Simulation summary

According to r2SCAN+rVV10 with HSE06 band edges, a cubic MgPd(110)/tetragonal Si₃Ge(112) [diamond structure (110)] stack (remark: this method failed a lab check: a barrier's change between two metals on one substrate) has an E_c − E_F at the interface of 0.486 eV and an E_F − E_v at the interface of 0.339 eV.

According to DFT (LDA), LuCoIrGe₂ in I-4m2, #119 (+0.75% (001) biaxial strain) has a mean density of states in a window of roughly ±0.2 eV centred on E_F of 0.529 states/eV per atom.

At the r2SCAN+rVV10 level, AgCd₂InS₄ in I-42m, #121 shows a volumetric mass density of 4.85 g/cm³, an energy relative to competing phases of 5 meV atom⁻¹ and a cohesive energy of 3.25 eV/atom.

At the DFT (r2SCAN) level, Am2Zr7O16 in R-3 shows a CBM effective mass of 1.30 m_e.